First-principles data

Task: estimate the r2SCAN+rVV10 result for triclinic Zn2MnNbO6 (zinc manganese niobium oxide) in No. 1.
Answer: conventional cell volume (Z = 1) 105.9 Å³

Task: estimate the PET-OMat-S+D3(BJ) (machine-learned potential) result for In2Ga2AlP5 in R3m.
Answer: conventional cell volume (hexagonal axes) 668.0 Å³ and number of atoms in the cell 30

Q: What does r2SCAN+U give for monoclinic V3O5F3 in No. 9?
A: The conventional cell volume (Z = 4) is 492.4 Å³ and the volume per atom is 11.19 Å³.

Q: What does DFT (PBEsol) give for cubic potassium sulfide in No. 225?
A: The conventional cell volume is 395.9 Å³ and the number of formula units Z is 4.

Q: What does DFT (PBEsol) give for hexagonal HfPt6Si6 (hafnium platinum silicide) in No. 191?
A: The conventional cell volume is 199.2 Å³ and the number of atoms in the cell is 13.

Task: estimate the DFT (r2SCAN) result for hexagonal CaTiGe3 (calcium titanium germanide) in No. 194.
Answer: conventional cell volume (10 atoms) 200.1 Å³

Task: estimate the r2SCAN+rVV10 result for tetragonal U2AlC2 (uranium aluminum carbide) in No. 139.
Answer: conventional cell volume 159.7 Å³, number of atoms in the cell 10 and volume per atom 15.97 Å³

Q: What does MACE-MPA-0 (machine-learned potential) give for CdGeO3 in R-3c?
A: The conventional cell volume (hexagonal axes) is 322.9 Å³ and the number of atoms in the cell is 30.